## ZnLiPS₄ (I4̄)
r2SCAN results
magnetic moment: 0.0 μB/atom

## PtYb (Pnma)
r2SCAN results
largest atomic moment: 0.41 μB
magnetisation: 0.00 T
size of the spin polarisation at Fermi level: 0.0 %
lead of parallel spins over the best other order: -1 meV per magnetic atom

## ordered V₃Ge₀.₅Si₀.₅ (Pm3̄), uniaxially strained by +1% along [001]
PET-OMat-S (machine-learned potential) results
energy relative to the unstrained cell: 0.493 meV/atom
uniaxial stress, positive in tension: 1.277 GPa

## B2NP (I-42d), +1.5% biaxial strain in the (110) plane
PBEsol results
strain normal to the (110) plane: -0.399 %

## AlB2-type HfB2 (P6/mmm), -1.6% uniaxial strain along [0001]
r2SCAN results
resistivity from phonons at 300 K (in the basal plane): 4.520 μΩ cm
resistivity from phonons at 300 K (along c): 5.631 μΩ cm
electron-phonon coupling constant λ: 0.132
electrons' mean free path at 300 K: 48.00 nm
observed: unstrained HfB2 (P6/mmm): resistivity 10 μΩ cm

## Ga₃Ni₃Si₄ (Im3̄m)
a learned potential, quasi-harmonic to first order, on a structure that the potential relaxed and DFT didn't results
thermal expansion along c at 300 K by a learned potential: 12.1 10⁻⁶/K

## TlAcTe2 (I41/amd)
r2SCAN results
electronic permittivity: 8.49

## CuLi₂P₂ (P4/mbm)
r2SCAN results
formation energy: -0.5 eV/atom